Computed values

rhombohedral PbAc₂I₂ (R-3m, No. 166)
functional: r2SCAN shifted to the HSE06 gap with spin–orbit coupling
refractive index at 589 nm (E ⊥ c): 2.31
refractive index along the c axis at 589 nm: 3.15

orthorhombic Sr₂ZnTeS₅ (Cmc2₁, No. 36)
functional: r2SCAN shifted to the HSE06 gap
index of refraction for a-polarized light (589 nm): 3.99
refractive index at 589 nm for light polarized along b: 3.08
refractive index along the c axis at 589 nm: 3.26

orthorhombic RaNiCm₂O₅ (Immm, No. 71)
functional: r2SCAN+U shifted to the HSE06 gap
index of refraction for a-polarized light (589 nm): 2.19
refractive index at 589 nm for light polarized along b: 2.17
refractive index along the c axis at 589 nm: 2.21

monoclinic CuZnGe₂O₆ (C2/c, No. 15)
functional: r2SCAN shifted to the HSE06 gap
refractive index for 589 nm light polarised at an angle of 31° to the a-axis: 1.83
refractive index at 589 nm for light polarized along b: 1.85
principal refractive index at 589 nm (axis inclined 46° to c): 1.90

monoclinic Ca₃Mn₃(AsO₄)₄ (P2₁/c, No. 14)
functional: r2SCAN+U shifted to the HSE06 gap
refractive index for 589 nm light polarised at an angle of 15° to the a-axis: 1.74
refractive index at 589 nm for light polarized along b: 1.76
principal refractive index at 589 nm (axis inclined 12° to c): 1.77

SbP3O9 (Cc)
functional: r2SCAN shifted to the HSE06 gap
refractive index at 589 nm for light polarized along b: 1.64
index of refraction at 589 nm almost perpendicular to the ab-plane: 1.66
refractive index for 589 nm light polarised at an angle of 8° to the a-axis: 1.69

monoclinic KTl₂NpBr₆ (P2₁/c, No. 14)
functional: r2SCAN+rVV10 shifted to the HSE06 gap
principal refractive index at 589 nm (axis inclined 7° to c): 1.88
refractive index at 589 nm nearly parallel to a*: 1.90
refractive index at 589 nm for light polarized along b: 1.94

monoclinic K₃Pm₂DyS₆ (C2/m, No. 12)
functional: r2SCAN+rVV10 shifted to the HSE06 gap
index of refraction at 589 nm for light polarized perpendicular to the ab-plane: 2.18
refractive index at 589 nm for light polarized along b: 2.32
index of refraction for a-polarized light (589 nm): 2.32

K4TlF5 (Immm)
functional: r2SCAN shifted to the HSE06 gap
index of refraction for a-polarized light (589 nm): 1.59
refractive index at 589 nm for light polarized along b: 1.59
refractive index along the c axis at 589 nm: 1.57

orthorhombic La₂SnO₂Se₃ (Pnma, No. 62)
functional: r2SCAN shifted to the HSE06 gap
index of refraction for a-polarized light (589 nm): 2.78
refractive index at 589 nm for light polarized along b: 3.04
refractive index along the c axis at 589 nm: 2.72

KMnGa2(PO4)3·2H2O (C2/c)
functional: r2SCAN+U shifted to the HSE06 gap
index of refraction at 589 nm for light polarized perpendicular to the ab-plane: 1.58
index of refraction for a-polarized light (589 nm): 1.60
refractive index at 589 nm for light polarized along b: 1.61

monoclinic C₉H₅Cl₂NO (P2/c, No. 13)
functional: r2SCAN+rVV10 shifted to the HSE06 gap
refractive index at 589 nm for light polarized along b: 1.75
index of refraction at 589 nm almost perpendicular to the ab-plane: 2.10
refractive index for 589 nm light polarised at an angle of 4° to the a-axis: 2.18